Computed values

## InMn$_5$ [Cmmm, orthorhombic]
DFT-PBEsol results
conventional cell volume (Z = 2): 147.8 Å³
volume per atom: 12.32 Å³

## AgSn2(PO4)3 [R-3]
DFT-r2SCAN results
conventional cell volume (hexagonal axes, 108 atoms): 1426 Å³

## BaRh2In [R-3m]
DFT-r2SCAN results
conventional cell volume (hexagonal axes, Z = 3): 311.4 Å³

## rock-salt BaSe [Fm-3m]
DFT-r2SCAN results
conventional cell volume: 293.7 Å³
number of atoms in the cell: 8

## La$_8$As$_2$Sb$_2$SeS$_3$ [C2/m, monoclinic]
PET-OMat-S (machine-learned potential) results
conventional cell volume: 934.8 Å³
number of formula units Z: 2
volume per atom: 29.21 Å³

## Na$_3$ClF$_2$ [P$\bar{3}$m1, trigonal]
DFT-HSE06 results
conventional cell volume: 93.44 Å³
number of atoms in the cell: 6
volume per atom: 15.57 Å³

## zinc-blende ZnO
PET-OMat-S (machine-learned potential) results
conventional cell volume (8 atoms): 99.18 Å³
volume per atom: 12.40 Å³

## CdZn2Sb2 [P-42m]
DFT-PBEsol results
conventional cell volume: 260.7 Å³
number of atoms in the cell: 10
volume per atom: 26.07 Å³

## Rb$_2$CsTeF [P4/mmm, tetragonal]
r2SCAN+rVV10 results
conventional cell volume: 174.3 Å³
number of atoms in the cell: 5
volume per atom: 34.86 Å³

## SiC [P$\bar{6}$m2, hexagonal]
DFT-PBEsol results
conventional cell volume: 43.66 Å³
number of formula units Z: 2
volume per atom: 10.91 Å³

## TiHfSi$_4$ [F222, orthorhombic]
DFT-PBE results
conventional cell volume (24 atoms): 366.3 Å³

## Ni$_2$Ag$_2$OF$_6$ [Fd$\bar{3}$m, cubic]
PBE+U results
conventional cell volume (Z = 8): 1092 Å³